Pb2CrWO6 in I4mm; r2SCAN+U; calculated least direct gap 1.32 eV
wolfram; DFT (PBEsol); density 19.43 g/cm³; mean distance to the nearest neighbour 2.733 Å; lattice constant a 3.155 Å; mean distance from the W site to its 8 nearest neighbours 2.733 Å [experiment: density 19.25 g/cm³ (bcc, 293 K, X-ray diffraction), a = 3.165 Å (α, bcc, 298 K)]